[DFT-r2SCAN] Ti2NiSb (P2_1/m): ⟨ε2^inter⟩ (800–2500 nm) = 33
[DFT-r2SCAN] La3In4Ga2 (C2/m): ⟨ε2^inter⟩ (800–2500 nm) = 21
[DFT-r2SCAN] La2C2F (C2/c): ⟨ε2^inter⟩ (800–2500 nm) = 13
[DFT-r2SCAN] TiMn6Ge6 (P6/mmm): ⟨ε2^inter⟩ (800–2500 nm) = 35
[DFT-r2SCAN] PdCuAu2 (P4/mmm): ⟨ε2^inter⟩ (800–2500 nm) = 28
[DFT-r2SCAN] LaZr2Pt2 (I4/mmm): ⟨ε2^inter⟩ (800–2500 nm) = 25
[DFT-r2SCAN] Hf3CoB7 (Cmcm): ⟨ε2^inter⟩ (800–2500 nm) = 33
[DFT-r2SCAN] Ti3NiIr2Al3 (P-62m): ⟨ε2^inter⟩ (800–2500 nm) = 33
[DFT-r2SCAN] Mg5Ge3 (I4/mcm): ⟨ε2^inter⟩ (800–2500 nm) = 23
[DFT-r2SCAN] CaW2Al4 (I4/mmm): ⟨ε2^inter⟩ (800–2500 nm) = 28
[DFT-r2SCAN] FeNi3 (Imm2): ⟨ε2^inter⟩ (800–2500 nm) = 33
[DFT-r2SCAN] ordered Ba0.5Sr0.5Ge (Pmc2_1): ⟨ε2^inter⟩ (800–2500 nm) = 8.9